Simulation summary

r2SCAN meta-GGA run on hexagonal Sc4InSiN2 (P-6m2) finished: hyperbolic window width = 0.31 eV, mean imaginary part of the interband dielectric function from 800 to 2500 nm = 25
r2SCAN meta-GGA run on TaNbAu2 (Pmma) finished: hyperbolic window width = 0.00 eV, mean imaginary part of the interband dielectric function from 800 to 2500 nm = 30
r2SCAN+rVV10 run on monoclinic Ga2SnBi (P2_1/m) finished: hyperbolic window width = 0.00 eV, mean imaginary part of the interband dielectric function from 800 to 2500 nm = 82
r2SCAN meta-GGA run on monoclinic BaZn3Al3 (P2_1/m) finished: hyperbolic window width = 0.00 eV, mean imaginary part of the interband dielectric function from 800 to 2500 nm = 53
r2SCAN meta-GGA run on orthorhombic Mg6Pd5In (Immm) finished: hyperbolic window width = 0.00 eV, mean imaginary part of the interband dielectric function from 800 to 2500 nm = 25
r2SCAN meta-GGA run on monoclinic Y8IrIn2 (C2/m) finished: hyperbolic window width = 0.00 eV, mean imaginary part of the interband dielectric function from 800 to 2500 nm = 36
r2SCAN meta-GGA run on La3Al4Ge2 (C2/m) finished: hyperbolic window width = 0.00 eV, mean imaginary part of the interband dielectric function from 800 to 2500 nm = 25
r2SCAN meta-GGA run on tetragonal LaNiRhGaP (P4/nmm) finished: hyperbolic window width = 0.00 eV, mean imaginary part of the interband dielectric function from 800 to 2500 nm = 29
r2SCAN meta-GGA run on tetragonal La2In8Al (P4/mmm) finished: hyperbolic window width = 0.00 eV, mean imaginary part of the interband dielectric function from 800 to 2500 nm = 56
r2SCAN meta-GGA run on LaPd2SnSb (P4/nmm) finished: hyperbolic window width = 0.00 eV, mean imaginary part of the interband dielectric function from 800 to 2500 nm = 28
r2SCAN meta-GGA run on ScMg2Rh5P2 (P4/mbm) finished: hyperbolic window width = 0.00 eV, mean imaginary part of the interband dielectric function from 800 to 2500 nm = 33
r2SCAN meta-GGA run on Zr3TiIn2 (Cmmm) finished: hyperbolic window width = 0.00 eV, mean imaginary part of the interband dielectric function from 800 to 2500 nm = 43